Calculated properties

With TM, we obtain for FeIrNiGa (space group F-43m) a unit cell volume (16 atoms) of 202.3 Å³.